{"formula": "La₃VO₆", "sg": "Cmc2₁", "xc": "r²SCAN+U and HSE06", "static dielectric constant": 19.8}
{"formula": "Ca₄Zn₃F₁₄", "sg": "P6̄2m", "xc": "DFT (r2SCAN)", "remark": "has imaginary modes", "static dielectric constant": 14.2}
{"formula": "Co₂MnSe₄", "sg": "Fd3̄m", "xc": "r²SCAN and HSE06", "static dielectric constant": 12.3}
{"formula": "BiZnInS₄", "sg": "Imma", "xc": "DFT (r2SCAN)", "static dielectric constant": 18.4}
{"formula": "SrWO₄", "sg": "P4/nbm", "xc": "DFT (r2SCAN)", "static dielectric constant": 9.2, "observed": "SrWO4 (scheelite, I41/a): static permittivity 8.1 (ceramic, microwave frequency)"}
{"formula": "corundum-type In2O3", "sg": "R-3c", "case": "-0.75% biaxial strain in the (11-20) plane", "xc": "DFT-PBEsol", "remark": "doubtful", "static dielectric constant": 13.0}
{"formula": "FeNbF₆", "sg": "P1̄", "xc": "r²SCAN+U and HSE06", "static dielectric constant": 6.4}
{"formula": "CsCaCO₃F", "sg": "P6̄m2", "xc": "DFT-PBEsol", "static dielectric constant": 10.1}